formula & symmetry & method & result \\
\hline
Li2ScHfN3 & P21/c & DFT (r2SCAN) & cell volume 289.0 Å³; number of atoms in the cell 28 \\
ZrSi2 & Cmcm & r²SCAN+SOC & unit cell volume (Z = 4) 201.0 Å³ \\
Cd2SSe & P-4m2 & PET-MAD-S 1.6 (machine-learned potential) & unit-cell volume 108.2 Å³; number of formula units Z 1 \\
Be$_{2}$FrBO$_{3}$F$_{2}$ & R32 & PET-MAD-S 1.6 (machine-learned potential) & unit-cell volume (hexagonal axes) 383.5 Å³; number of formula units Z 3 \\
CsHI$_{2}$ & I4/mcm & MACE-MPA-0 (machine-learned potential) & cell volume (16 atoms) 707.4 Å³ \\
BiSc$_{6}$Sb$_{2}$S$_{3}$ & C2/m & AM05 & unit cell volume 500.1 Å³; number of formula units Z 2 \\
Cr$_{3}$Te$_{4}$ & C2/m & DFT (r2SCAN) & unit cell volume (14 atoms) 350.8 Å³; volume per atom 25.06 Å³ \\
ZrSnSr$_{2}$O$_{6}$ & Pmm2 & SevenNet-0 (machine-learned potential) & cell volume 144.2 Å³; number of atoms in the cell 10 \\